{"formula": "Pb5SeTe4", "sg": "C2/m", "xc": "optB88-vdW", "remark": "doubtful: it includes the strain energy of another functional's geometry", "formation energy per atom [eV atom⁻¹]": -0.46}
{"formula": "Cu3In2GaTe6", "sg": "Cm", "xc": "DFT (PBEsol)", "formation energy per atom [eV atom⁻¹]": -0.18}
{"formula": "Cs₂NaNiCl₆", "sg": "P3̄m1", "xc": "r²SCAN+U+rVV10", "formation energy per atom [eV atom⁻¹]": -1.63}
{"formula": "RbPd(SO₄)₂", "sg": "C2/m", "xc": "DFT (r2SCAN)", "formation energy per atom [eV atom⁻¹]": -1.38}
{"formula": "KLi₂I₃", "sg": "P4̄m2", "xc": "r²SCAN+rVV10", "formation energy per atom [eV atom⁻¹]": -1.46}
{"formula": "BaTm₂S₄", "sg": "Pnma", "xc": "r²SCAN+rVV10", "formation energy per atom [eV atom⁻¹]": -2.52}
{"formula": "Ni₄Si", "sg": "I4/m", "xc": "DFT (r2SCAN)", "formation energy per atom [eV atom⁻¹]": -0.29}
{"formula": "Mo₂RuAl₃", "sg": "P6₃/mmc", "xc": "revTPSS", "remark": "doubtful: it includes the strain energy of another functional's geometry", "formation energy per atom [eV atom⁻¹]": -0.29}
{"formula": "ScHf₂Sn", "sg": "P4/mmm", "xc": "DFT (r2SCAN)", "formation energy per atom [eV atom⁻¹]": -0.28}
{"formula": "Ca₈PdAg₂", "sg": "Cm", "xc": "DFT (r2SCAN)", "formation energy per atom [eV atom⁻¹]": -0.21}
{"formula": "MgZr₂Pd₉", "sg": "P4/mmm", "xc": "DFT (r2SCAN)", "formation energy per atom [eV atom⁻¹]": -0.75}
{"formula": "YIn₃S₆", "sg": "P2₁/m", "xc": "DFT (r2SCAN)", "formation energy per atom [eV atom⁻¹]": -1.14}
{"formula": "Ra₂TaMoO₆", "sg": "Fm3̄m", "xc": "r²SCAN+U", "formation energy per atom [eV atom⁻¹]": -3.01}
{"formula": "MgAu6Zn12", "sg": "R-3", "xc": "DFT (r2SCAN)", "formation energy per atom [eV atom⁻¹]": -0.19}
{"formula": "KAgO2", "sg": "C2/m", "xc": "DFT (r2SCAN)", "formation energy per atom [eV atom⁻¹]": -0.81}
{"formula": "ZrPdGa", "sg": "P6₃/mmc", "xc": "hybrid DFT (HSE06)", "formation energy per atom [eV atom⁻¹]": -0.86}
{"formula": "W₃SSe₅", "sg": "Cm", "xc": "HSE06+D3(BJ)", "remark": "doubtful: it includes the strain energy of another functional's geometry", "formation energy per atom [eV atom⁻¹]": -0.67}
{"formula": "xanthiosite (Ni3(AsO4)2)", "sg": "P21/c", "xc": "r²SCAN+U", "formation energy per atom [eV atom⁻¹]": -1.41, "experiment": "Ni3(AsO4)2 (phase not stated): formation enthalpy = -1849.3 kJ/mol (298.15 K)"}
{"formula": "C₂₀H₂₀O₆", "sg": "P1̄", "xc": "r²SCAN+rVV10", "formation energy per atom [eV atom⁻¹]": -0.27}
{"formula": "ZB GaAs", "xc": "r²SCAN+rVV10", "formation energy per atom [eV atom⁻¹]": -0.44, "experiment": "formation enthalpy = -0.369 eV/atom (298 K)"}
{"formula": "bcc Fe", "sg": "Im3̄m", "xc": "DFT (r2SCAN)", "formation energy per atom [eV atom⁻¹]": 0.00}
{"formula": "TaCo", "sg": "P4/nmm", "xc": "SCAN+rVV10", "remark": "doubtful: a missing or small moment may come from starting with too little spin, or none", "formation energy per atom [eV atom⁻¹]": 0.01}
{"formula": "SrSn2Se3", "sg": "P-3m1", "xc": "WC", "formation energy per atom [eV atom⁻¹]": -0.95}
{"formula": "Sr₃VO₆", "sg": "Cmc2₁", "xc": "DFT (r2SCAN)", "formation energy per atom [eV atom⁻¹]": -2.87}
{"formula": "Ta₃O₇F", "sg": "Cmmm", "xc": "DFT (r2SCAN)", "formation energy per atom [eV atom⁻¹]": -3.16}
{"formula": "KV₂O₄(IO₃)₃", "sg": "Ima2", "xc": "r²SCANh", "formation energy per atom [eV atom⁻¹]": -1.23}
{"formula": "TiRuRhAl", "sg": "F4̄3m", "xc": "DFT (r2SCAN)", "formation energy per atom [eV atom⁻¹]": -1.05}
{"formula": "Cu₂GaAlS₄", "sg": "I4̄", "xc": "DFT (r2SCAN)", "formation energy per atom [eV atom⁻¹]": -0.84}
{"formula": "Cu₂PtSi", "sg": "Imm2", "xc": "DFT (r2SCAN)", "formation energy per atom [eV atom⁻¹]": -0.26}
{"formula": "Sc₄SiO₈", "sg": "C2/m", "xc": "DFT (PBEsol)", "formation energy per atom [eV atom⁻¹]": -3.31}
{"formula": "CaCdV₂O₇", "sg": "C2", "xc": "DFT (r2SCAN)", "formation energy per atom [eV atom⁻¹]": -2.61}
{"formula": "Mg₃Pd₄Ga₂", "sg": "P3̄m1", "xc": "r²SCAN-L", "formation energy per atom [eV atom⁻¹]": -0.59}